α-W(110)/HfSiO$_4$(101) was studied in r²SCAN+rVV10 (remark: this method failed a lab check: work of separation), where its work of separation equals 2.15 J/m².

Fe(110)/CuAlTe$_2$(110) was studied in r²SCAN+rVV10 (remark: this method failed a lab check: work of separation), where its work of separation equals 2.00 J/m².

Within r²SCAN+rVV10, Fm-3m NaI(100) on I-42d AgInTe2(001), fit 2 is found to have a work of separation of 0.166 J/m², a shortest distance across of 3.25 Å and an interface dipole of -0.203 eV.

P63/mmc BN(0001) on P-3m1 CaCd2As2(0001) was studied in r²SCAN+rVV10, where its work of separation equals 0.412 J/m², its shortest distance across equals 3.04 Å and its interface dipole equals -0.808 eV.

HfGe$_2$(010)/cubic CdS(100) was studied in r²SCAN+rVV10 (remark: this method failed a lab check: work of separation), where its work of separation equals 1.89 J/m².

PbI$_2$(0001) [4H polytype]/Ba$_3$Nb$_2$O$_8$(0001) was studied in r²SCAN+rVV10, where its work of separation equals 0.213 J/m², its shortest distance across equals 3.64 Å and its interface dipole equals 0.251 eV.

PdCoO$_2$(0001)/rhombohedral Al$_2$O$_3$(0001) was studied in r²SCAN+rVV10 (remark: this method failed a lab check: work of separation), where its work of separation equals 2.48 J/m².

Within r²SCAN+rVV10, Ta$_2$Ni(101)/La$_2$SiO$_5$(10$\bar{1}$) (remark: this method failed a lab check: work of separation) is found to have a work of separation of 1.64 J/m².

Within r²SCAN+rVV10, C2/c Pd5B2(100) on I4/mmm TiAl3(112) is found to have a work of separation of 3.75 J/m², a shortest distance across of 2.38 Å and a contact potential of 0.23 eV.

Within r²SCAN+rVV10, Pnma Nb2C(201) on Fdd2 Ba3P4(010) (remark: this method failed a lab check: work of separation) is found to have a work of separation of 2.38 J/m².

Al3Sc(111) on TiO2(001) (anatase structure) was studied in r²SCAN+rVV10 (remark: this method failed its lab check), where its work of separation equals 1.59 J/m², its work of adhesion (at most twice the metal's surface energy) equals 1.59 J/m² and its contact angle equals 87 degrees.

Ti(0001) on AlF3(11−20) (rhombohedral trifluoride structure) was studied in r²SCAN+rVV10 (remark: the interface didn't stay intact; this method failed a lab check: a work of adhesion's change between two substrates), where its work of separation equals 1.66 J/m², its work of adhesion (at most twice the metal's surface energy) equals 1.66 J/m² and its contact angle equals 108 degrees.

Fm-3m Au(111) on F-43m YNiSb(110) was studied in r²SCAN+rVV10 (remark: this method failed a lab check: work of separation), where its work of separation equals 2.18 J/m².

Cmcm TaB(001) on P63/mmc MoSe2(0001) was studied in r²SCAN+rVV10 (remark: this method failed a lab check: work of separation), where its work of separation equals 1.08 J/m².

the K(110)–TaB(101) interface was studied in r²SCAN+rVV10, where its work of separation equals 1.00 J/m², its work of adhesion (at most twice the metal's surface energy) equals 0.26 J/m², its contact angle equals 0 degrees and its spacing equals 2.59 Å.

Within r²SCAN+rVV10, a stack of two AcAgP$_2$Se$_6$ monolayers (remark: this method failed a lab check: work of separation) is found to have a work of separation of 0.270 J/m².

Within r²SCAN+rVV10, Ba$_2$HfS$_4$(101)/InPS$_4$(100) is found to have a work of separation of 0.561 J/m², a shortest distance across of 2.45 Å and an interface dipole of -1.23 eV.

Within r²SCAN+rVV10, SnO$_2$(100)/YPtSb(110) is found to have a work of separation of 1.92 J/m², a shortest distance across of 2.04 Å and an interface dipole of 2.05 eV.

Dy$_2$O$_3$(110)/Ba$_2$BiSbO$_6$(10$\bar{1}$4) was studied in r²SCAN+rVV10, where its work of separation equals 1.12 J/m², its shortest distance across equals 2.07 Å and its interface dipole equals -1.08 eV.

ZrMo$_2$(110)/BP(110) was studied in r²SCAN+rVV10 (remark: this method failed a lab check: work of separation), where its work of separation equals 4.00 J/m².

Fm-3m Pt(100) on Pm-3m NbRh3(100), fit 2 was studied in r²SCAN+rVV10, where its work of separation equals 6.75 J/m², its shortest distance across equals 2.73 Å and its contact potential equals 0.897 eV.

Within r²SCAN+rVV10, Au(100)/Sc$_2$Si$_2$O$_7$(110), fit 3 (remark: this method failed a lab check: work of separation) is found to have a work of separation of 0.602 J/m².

Within r²SCAN+rVV10, ZnAs(100)/YNbO$_4$(010) is found to have a work of separation of 0.554 J/m², a shortest distance across of 2.15 Å and an interface dipole of 0.577 eV.

Within r²SCAN+rVV10, PbBrF(001)/hexagonal Si$_3$N$_4$(10$\bar{1}$0) is found to have a work of separation of 0.44 J/m², a shortest distance across of 2.48 Å and an interface dipole of -1.24 eV.